Calculated properties

[DFT (r2SCAN)] Na3Ga5O9 (space group C2): volume of the unit cell = 383.5 Å³, number of atoms in the cell = 34